DFT results

rev-vdW-DF2 gives CsSr4 (space group R-3m, No. 166) a volume of the conventional unit cell (hexagonal axes, Z = 3) of 903.3 Å³. SevenNet-l3i5 (machine-learned potential) gives YLu3Co4 (space group Cm) (remark: doubtful: it relaxed to a cell whose proportions differ from the given one's by over 8%) a cell volume V of 299.9 Å³ and a number of atoms in the cell of 16. HSE gives Cd2SrWO6 (space group C2/m) a unit cell volume (20 atoms) of 277.0 Å³ and a volume per atom of 13.85 Å³. GGA-PBEsol gives TaPtNi2 (space group I4/mmm, No. 139) a cell volume (8 atoms) of 105.2 Å³.